When BiAlSeCl4 (I-4) is calculated with r²SCAN+rVV10, the ∂E<sub>g</sub>/∂p is 9.7 meV/GPa, the theoretical band gap volume deformation potential is -0.17 eV, the theoretical V(∂E<sub>g</sub>^dir/∂V) is 0.24 eV and the bulk modulus B is 18.0 GPa.
We ran r2SCAN on BaCuTeF (No. 129) and found that its ∂E<sub>g</sub>/∂p is -31.2 meV/GPa, its theoretical band gap volume deformation potential is 1.57 eV, its theoretical V(∂E<sub>g</sub>^dir/∂V) is 1.57 eV and its bulk modulus B is 50.5 GPa.